When the AuSn₄(010)/tetragonal barium titanate (100) interface is calculated with r2SCAN+rVV10 with HSE06 band edges (remark: this method failed a lab check: a barrier's change between two metals on one substrate), the Φ_Bn is 0.11 eV and the Φ_Bp is 3.18 eV.

When Tb on AlP(110) is calculated with r2SCAN with HSE06 band edges (remark: this method failed a lab check: a barrier's change between two contacts on one III–V crystal; this method failed a lab check: a barrier's change between two nitrides or other such compounds on Si or Ge; 4f levels left out), the Φ_Bn is 0.50 eV and the Φ_Bp is 1.75 eV.

We ran r2SCAN+rVV10 with HSE06 band edges on the iridium(111)/hafnium disulfide (0001) interface (remark: this method failed a lab check: a barrier's change between two metals on one substrate) and found that its Φ_Bn is 0.32 eV and its Φ_Bp is 1.53 eV.

We ran r2SCAN+rVV10 with HSE06 band edges on the copper(111)–monolayer WSi₂N₄ interface (remark: this method failed a lab check: a barrier's change between two contacts, against spectra) and found that its Φ_Bn is 1.26 eV and its Φ_Bp is 1.44 eV.